Q: What does r2SCAN+rVV10 give for Li₃GaBi₂ (Ibam)?
A: The volume is 24.2 Å³ per atom.

Q: What does r2SCAN+SOC give for Na₂MgTiTe₄ (P2/m)?
A: The volume is 27.8 Å³ per atom.

Q: What does r2SCAN give for CrAu₅ (Cmmm)?
A: The volume is 17.2 Å³ per atom.

Task: estimate the r2SCAN result for NaAgF6 (R-3m) (at 1.5 GPa).
Answer: volume 12.6 Å³ per atom